DFT results

PtNi3Pb4 (R3m) by PBE => volume of the unit cell (hexagonal axes) 477.5 Å³, number of formula units Z 3
Pd2Ni2SnGe (C2/m) by SevenNet-0 (machine-learned potential) => unit-cell volume 359.5 Å³, number of atoms in the cell 24
TlAu(NO2)2 (P-1) by r2SCAN => cell volume V (Z = 1) 134.9 Å³
Li3Cd2SbO6 (C2/m) by r2SCAN => conventional cell volume 268.8 Å³, number of atoms in the cell 24
HfTiNb8 (Cmmm) by OFR2 => cell volume 357.8 Å³, number of atoms in the cell 20
BaAg2GaSe4 (I-42m) by HSE06 => unit cell volume 419.9 Å³, number of formula units Z 2, volume per atom 26.25 Å³
Rb2CaF4 (I4/mmm) by HSE06 => conventional cell volume 281.8 Å³, number of formula units Z 2, volume per atom 20.13 Å³
Zr3TiSe8 (Cm) by MACE-MPA-0 (machine-learned potential) => volume of the conventional unit cell (24 atoms) 561.4 Å³